Formula  Symmetry  Method  Result
tetragonal Y2MgRh4Ga3  P-4m2, No. 115  DFT (r2SCAN)  unit-cell volume 180.1 Å³; number of formula units Z 1
monoclinic ScTiN2  C2/m, No. 12  DFT (r2SCAN)  unit-cell volume 165.0 Å³; number of atoms in the cell 16; volume per atom 10.31 Å³